compound  symmetry  functional  lattice thermal conductivity in its best direction at 300 K by the Boltzmann equation in r2SCAN [W/(m K)]
ZnP  Pbca  r2SCAN  5.84
TaHfCu6Te7I  Cm  r2SCAN+rVV10  2.05